DFT results

PBE run on TiGeO₄ in Cmmm finished: volume of the conventional unit cell (12 atoms) = 123.0 Å³
LDA run on InAlAsP in R3m finished: unit-cell volume (hexagonal axes) = 282.9 Å³, number of formula units Z = 3, volume per atom = 23.57 Å³
HSEsol run on Ag₂Al₂Te₃Se in C2 finished: volume of the conventional unit cell = 451.8 Å³, number of formula units Z = 2
r2SCAN run on Nb₃Cr in Immm finished: conventional cell volume = 131.3 Å³, number of atoms in the cell = 8, volume per atom = 16.41 Å³
PBE+D3(BJ) run on MoReS₄ in Pmma finished: unit cell volume (12 atoms) = 204.2 Å³, volume per atom = 17.02 Å³
r2SCAN run on Sr2PtZn3 in Fmmm finished: volume of the conventional unit cell = 1157 Å³, number of atoms in the cell = 48, volume per atom = 24.11 Å³
r2SCAN run on BaTiRuP2 in I-4m2 finished: cell volume V (10 atoms) = 205.6 Å³, volume per atom = 20.56 Å³
MACE-MPA-0+D3(BJ) (machine-learned potential) run on Ti2N2O in Cmc21 finished: conventional cell volume = 319.7 Å³, number of formula units Z = 4, volume per atom = 15.99 Å³
HSE06 run on HfZrMoIr in F4̄3m finished: volume of the unit cell = 280.8 Å³, number of formula units Z = 4, volume per atom = 17.55 Å³
PBEsol run on HgSbOSe in C2 finished: volume of the unit cell = 336.9 Å³, number of atoms in the cell = 16
r2SCAN+rVV10 run on Cu2ZnO3 in F222 finished: conventional cell volume (24 atoms) = 263.8 Å³, volume per atom = 10.99 Å³
r2SCAN run on TiTaMn₂Ge₂ in P6̄2m finished: volume of the unit cell = 273.1 Å³, number of atoms in the cell = 18, volume per atom = 15.17 Å³
r2SCAN run on Sc8C3N in R-3m finished: unit cell volume (hexagonal axes, 36 atoms) = 618.5 Å³
r2SCAN run on costibite cobalt antimony sulfide in Pmn2₁ finished: conventional cell volume = 102.1 Å³, number of atoms in the cell = 6
PBE run on Ti₂S in P4/nmm finished: volume of the conventional unit cell = 96.48 Å³, number of formula units Z = 2
MACE-MPA-0 (machine-learned potential) run on AgLiCdO₂ in P3m1 finished: unit cell volume = 68.14 Å³, number of formula units Z = 1, volume per atom = 13.63 Å³
PET-OMat-S+D3(BJ) (machine-learned potential) run on rock-salt barium telluride finished: volume of the unit cell (8 atoms) = 342.3 Å³
r2SCAN+D3(BJ) run on NaAgSe in F4̄3m finished: cell volume V (Z = 4) = 268.4 Å³
PET-OMAD-S (machine-learned potential) run on C49-titanium disilicide finished: cell volume V = 167.0 Å³, number of atoms in the cell = 12, volume per atom = 13.91 Å³
r2SCAN run on Hf₉Zr₄Fe₂₃ in P31m finished: unit-cell volume = 538.2 Å³, number of atoms in the cell = 36
PET-OMat-S (machine-learned potential) run on Pt6LiPd3 in Pm finished: unit cell volume (10 atoms) = 151.6 Å³, volume per atom = 15.16 Å³
PBE run on MgTaHg₆ in P6̄m2 finished: volume of the unit cell = 171.8 Å³, number of formula units Z = 1
LDA run on SrSiS₃ in Pm3̄m finished: unit cell volume (Z = 1) = 97.72 Å³
r2SCAN run on HfMoCN in P3m1 finished: volume of the conventional unit cell (4 atoms) = 46.36 Å³